Computed values

formula & symmetry & method & electronic DOS in a window of about ±0.2 eV centered on the Fermi energy [states/eV per atom] & average Fermi velocity [10⁵ m/s] \\
\hline
ScAu2Zn & Fm-3m & HSE & 0.396 & 9.266 \\